| Crystal | Symmetry | Theory | Result |
|---|---|---|---|
| GaAlPSb | P2221 | DFT (r2SCAN) | volume of the unit cell (8 atoms) 196.0 Å³; volume per atom 24.49 Å³ |
| Mg4KSb3 | R-3m, rhombohedral | MS2 | cell volume (hexagonal axes) 729.4 Å³; number of formula units Z 3 |